Calculated properties

| Compound | Symmetry | Theory | E_onset (direct absorption, α = 1/μm) [eV] | Calculated offset of the absorption onset above the band gap [eV] | E_onset (direct absorption, α = 10/μm) [eV] | Direct absorption coefficient at 589 nm [per μm] | Ideal solar cell efficiency for a 0.5 μm thick absorber with direct absorption only [%] |
|---|---|---|---|---|---|---|---|
| C₇H₂AgI₃O₂ | P2₁/c | r²SCAN+rVV10 shifted to the HSE06 gap | 3.63 | 0.22 | 3.92 | 0.00 | 0.7 |
| ThZrGe₂O₈ | I-4m2 | r²SCAN shifted to the HSE06 gap | 6.05 | 0.42 | 6.60 | 0.00 | 0.0 |
| Cs₂BeS₂ | P2₁/c | r²SCAN+rVV10 shifted to the HSE06 gap | 4.19 | 0.35 | 4.67 | 0.00 | 0.0 |
| usovite-type Ba₂CaCuFe₂F₁₄ | - | r²SCAN+U shifted to the HSE06 gap | 6.52 | 1.83 | 6.60 | 0.00 | 0.0 |